## orthorhombic Zr$_6$O$_{11}$ [#25]
r2SCAN meta-GGA results
centre wavenumber of the strongest Raman band: 629 cm-1
percent area of the most intense Raman band: 19
Raman scattering efficiency of the most intense mode: 1100 ×10⁻⁹ per cm per sr
differential Raman cross section per unit volume summed over all lines: 5900 ×10⁻⁹ per cm per sr
average electronic permittivity ε$_{el}$: 6.63

## orthorhombic Ca$_4$N$_2$Te [#63]
r2SCAN meta-GGA results
energy above hull (E$_{hull}$): 103 meV atom⁻¹
cohesive energy: 4.05 eV atom⁻¹
volumetric mass density: 3.52 g/cm³
E$_{form}$ (SOC): -1.162 eV atom⁻¹

## beta-GaS, H interstitial (H$_{i}$)
r2SCAN+rVV10 with HSE06 band edges results
transition level ε(−/+) measured from the VBM: 1.20 eV
transition level ε(−/+) measured down from the CBM: 1.13 eV

## orthorhombic Pb$_3$O$_4$ [#55], uniaxially strained by +1% along [100], zero transverse strain
DFT (PBEsol) results
computed bandgap energy: 0.96 eV
experiment: unstrained Pb3O4 (red lead, P42/mbc): band gap = 2.25 eV

## orthorhombic Ga$_2$Mo$_3$O$_{12}$ [#60]
r2SCAN meta-GGA results
electron density-of-states effective mass: 9.1 m_0
N$_C$ (300 K): 6.9e+20 cm^-3
energy of the next conduction band above the lowest one: 0.00 eV
m$_h$: 5.8 m_0
m$_h$* (DOS): 4.5 m_0
VB effective density of states at room temperature: 2.4e+20 cm^-3

## PbGdF5 [C2/c]
r2SCAN meta-GGA results
average Bader volume of Pb: 20.2 Å³
average Bader volume of Gd: 13.5 Å³
average Bader volume of F: 13.4 Å³

## hexagonal La$_3$FeTl [#194]
r2SCAN meta-GGA results
highest magnetic moment on any atom: 1.60 μ_B
magnetic polarization J: 0.03 T
Fermi-level spin polarization magnitude: 15 %
energy of the lowest non-ferromagnetic order relative to the ferromagnetic state: 23 meV per magnetic atom

## cubic Y$_6$Pt$_{13}$Al$_4$(2 1 1) [#229], Pt-terminated, with Y, a half-occupied layer of Al and Y$_2$Pt$_2$ beneath
r2SCAN meta-GGA results
change in distance of the outermost Pt atoms from the slab midplane on relaxation: -0.20 Å